Computed values

- C18H20N2S2 [P-1]: r²SCAN+rVV10 electron density of states mass 4.9 m_e, effective density of conduction states at 300 K 2.7e+20 per cm³, distance to the next conduction band 0.11 eV, hole mass 2.5 m_e, hole density of states mass 2.4 m_e, effective density of valence states at 300 K 9.4e+19 per cm³